DFT results

* Sr2Ca2As2S (I4/mmm): r²SCAN calculated smallest direct gap 1.353 eV
* rhombohedral Cs2RbVF6 (R-3m, rhombohedral): r2SCAN+U quadrupole coupling size (Rb) 0.924 MHz, highest NQR line (Rb) 0.462 MHz, field gradient Vzz (V) 8.56 ×10²¹ V/m², field gradient's asymmetry (V) 0.00, quadrupole coupling size (V) 10.8 MHz, highest NQR line (V) 2.31 MHz
* orthorhombic YZr5In6 (Immm, orthorhombic): r²SCAN plasma frequency 3.75 eV, rms Fermi velocity 4.39 ×10⁵ m/s, resistivity times mean free path 16.8 ×10⁻¹⁶ Ω m², lowest plasma frequency 3.50 eV, highest plasma frequency 4.07 eV, resistivity times mean free path along best axis 14.1 ×10⁻¹⁶ Ω m²
* monoclinic ScP5 (P2_1/m, monoclinic): r2SCAN + SOC valence spin splitting 0.00 meV, valence spin splitting coefficient α 0.00 eV Å, conduction spin splitting 0.00 meV, conduction spin splitting coefficient α 0.00 eV Å
* orthorhombic Ca4AgCuN2 (Amm2, orthorhombic), (110) slab, 5.7 Å thick layer: r2SCAN+SOC (remark: doubtful: it includes the strain energy of another functional's geometry) surface energy 0.99 J/m²
* amorphous germanium-arsenic-tellurium-selenium (26 at.% Ge, 28 at.% As, 18 at.% Te and 28 at.% Se): r2SCAN+rVV10 (remark: a learned potential made the glass) harmonic heat capacity (500 K) 0.288 J/(g K), harmonic heat capacity (600 K) 0.290 J/(g K)
* monoclinic ordered Sc3GeTe1.5Se0.5 (C2/m, monoclinic): r²SCAN formation energy -1.34 eV per atom
* NiRhAu2 (P4mm): r²SCAN permittivity at 633 nm (ε1) -15, permittivity at 633 nm (ε2) 23